Calculated properties

Within r²SCAN, TaNi2Pt in Cmcm is found to have a g(EF) of 0.49 per eV per atom.

orthorhombic AsCaCo2N in Cmcm, #63 was studied in r²SCAN, where its g(EF) equals 0.60 per eV per atom.

Within r²SCAN, cubic SbY4Zn in F-43m, #216 is found to have a g(EF) of 0.68 per eV per atom.

Within r²SCAN, cubic Ge3La4 in I-43d, #220 is found to have a g(EF) of 0.026 per eV per atom.